At the HSE06 hybrid DFT level, Ti on Si's site next to a vacancy of Si in 4H-SiC in P63mc (remark: Ti_Si–v_Si can rearrange into a lower defect) shows a (2-/3-) level relative to the valence band maximum of 2.61 eV and a (2-/3-) level's depth below the conduction band minimum of 0.53 eV.